Simulation summary

ZrSc2Se in Cmcm, #63; r2SCAN; first-neighbor distance r(Sc–Se) 2.75 angstrom; first-neighbor distance r(Zr–Se) 2.84 angstrom
TlAgSc2 in Fm-3m, #225; r2SCAN+rVV10; ρ 7.90 g/cm3; decomposition energy (negative if stable) 9 meV atom⁻¹; cohesive energy (E_coh) 3.84 eV/atom; D(E_F) 0.74 per eV per atom
Cu2CdGeTeS3 in Cm, S on Te's site, in the growth that favours it most; r2SCAN with HSE06 band edges (remark: Its formation energy is below zero at every Fermi level, so either the crystal takes up this defect in bulk, or a competing phase that would limit it isn't listed); energy of formation for net charge 0 with the electron chemical potential at the VBM -0.15 eV; energy of formation for net charge -1 with the electron chemical potential at the VBM 1.55 eV
Sn2Ni5Au in I4/mmm, #139; SevenNet-l3i5 (machine-learned potential); G_VRH 41.68 GPa; polycrystalline Young's modulus (Hill) 113.8 GPa; second-order elastic constant C11 205.2 GPa; second-order elastic constant C12 107.5 GPa; second-order elastic constant C13 118.5 GPa; second-order elastic constant C33 170.9 GPa
VAgBaTe3 in P21/m, #11; HSE06; calculated band gap E_g 0.5 eV
Nb2NiRh in P4/mmm; r2SCAN; 450 nm reflectance 57 %; 550 nm reflectance 65 %; 633 nm reflectance 68 %; 650 nm reflectance 68 %
perovskite MnCaO3 in Pnma, #62, (120) facet; r2SCAN+U+rVV10; E_surf 1.8 J m⁻²
TaIrRhO6 in P42nm, #102; r2SCAN; Rh 4d contribution to N(E_F) in states per eV per Rh atom 0.081; Ir 5d contribution to N(E_F) in states per eV per Ir atom 0.10; Ta 5d contribution to N(E_F) in states per eV per Ta atom 0.010; O 2p contribution to N(E_F) in states per eV per O atom 0.023
Sn4PtRhSr2 in Amm2, #38; r2SCAN; first-neighbor distance r(Rh–Sn) 2.74 angstrom; first-neighbor distance r(Pt–Sn) 2.78 angstrom; first-neighbor distance r(Sr–Rh) 3.21 angstrom; first-neighbor distance r(Sr–Pt) 3.23 angstrom
NiY2B4O10 in P21/c, #14; r2SCAN+U; principal component of the electric field gradient at the yttrium site 8.02 ×10²¹ V/m²; asymmetry parameter of the electric field gradient at Y 0.25; principal component of the electric field gradient at the nickel site -6.12 ×10²¹ V/m²; asymmetry parameter of the electric field gradient at Ni 0.78; magnitude of the Ni quadrupole coupling constant 24.0 MHz; highest Ni NQR frequency 13.2 MHz
YbCa2SbBr3 in P4/mmm, #123; HSE06; calculated E_g (direct) 1.85 eV; calculated E_g (with SOC) 1.57 eV; calculated smallest same-k valence-to-conduction gap with SOC 1.57 eV
ordered Zr0.5Ti0.5SiO4 in Pmma, #51, 2 + 2 superlattice; HSE06; ρ 4.354 g/cm3; mean distance to the closest neighbouring atom 1.691 angstrom; a 6.461 angstrom; lattice parameter b 6.452 angstrom; unit-cell edge length c 5.915 angstrom; average nearest-neighbor distance around Zr (CN = 8) 2.171 angstrom
A15 RhNb3, Nb 3d core electrons, reference: niobium, in space group 229; r2SCAN; binding energy with respect to E_F 202.96 eV; ΔBE 0.66 eV; initial-state contribution to the core-level shift 0.64 eV; final-state screening contribution to the chemical shift 0.02 eV
Hf2TiAl in Pmma; r2SCAN; bare intraband plasma frequency ħω_p 3.02 eV; minimum unscreened plasma energy over polarizations 2.04 eV; lowest bulk plasmon energy 16.91 eV; LSPR quality factor −ε′/ε″ (λ = 633 nm) 0.12; fraction of incident sunlight absorbed by an opaque specimen 41 %; luminous transmittance of a 10 nm thick film 22 %
Ni3P2 in C2/m, #12; r2SCAN; volume-specific absorption cross-section σ_abs/V of a small sphere in H₂O (400–700 nm) 20 μm²/μm³; volume-specific absorption cross-section σ_abs/V of a small sphere in H₂O (700–1350 nm) 5.9 μm²/μm³
MoMnC in P21/c; PBEsol; maximum local magnetic moment 1.53 μB; magnetization 0.00 T; Fermi-level spin polarization magnitude 0.00 %; energy of the lowest non-ferromagnetic order relative to the ferromagnetic state -9 meV per magnetic atom
W2MnYO8 in P1, #1; r2SCAN+U; conduction-band effective mass at 9° from [111] 5.3 m0; conduction-band effective mass at 18° from [11−1] 7.4 m0; conduction-band effective mass at 23° from [1−10] 8.0 m0
Zn2Yb in Imma, #74; r2SCAN; volume-specific absorption cross-section σ_abs/V of a small sphere in H₂O (400–700 nm) 22 μm²/μm³; volume-specific absorption cross-section σ_abs/V of a small sphere in H₂O (700–1350 nm) 4.1 μm²/μm³
RhYF6 in R-3, #148; r2SCAN; conduction-band effective mass parallel to the ab plane 2.4 m0; electron m* (∥ c) 2.1 m0
wurtzite ZnSe in P63mc, -3% uniaxial strain along [11-20]; r2SCAN; calculated E_g^dir 1.806 eV; vs experiment: unstrained ZnSe (wurtzite, P63mc): band gap 2.83 eV (300 K)
Zr5Sb in Cmmm; r2SCAN; second-order elastic constant C44 46.1 GPa; second-order elastic constant C55 79.1 GPa; second-order elastic constant C66 45.2 GPa
CaBaB2O5 in C2, #5; HSE06+BSE; binding energy of the lowest Q = 0 exciton 1.090 eV; E_opt (first bright exciton) 5.613 eV; 589 nm refractive index with excitonic contributions included 1.803
Cu3Si2 in R-3m, #166; r2SCAN; CIELAB lightness L* 87; colour parameter a* -2; color parameter b* -1; C* value in CIELAB color space 2
TaBa2N3 in C2/c, #15; r2SCAN; u_rms(Ba) along a at 298 K 0.107 angstrom; rms vibrational amplitude of Ba in the b direction at 298 K 0.094 angstrom; rms thermal displacement of Ba atoms parallel to c at 298 K 0.096 angstrom; u_rms(Ta) along a at 298 K 0.069 angstrom; rms vibrational amplitude of Ta in the b direction at 298 K 0.076 angstrom; rms thermal displacement of Ta atoms parallel to c at 298 K 0.070 angstrom